Calculated properties

monoclinic TlBSe3 in Cc by r²SCAN → hole effective mass at 4° from the a axis 0.78 mₑ, hole effective mass along b 1.1 mₑ, mh* (4° from c*) 3.1 mₑ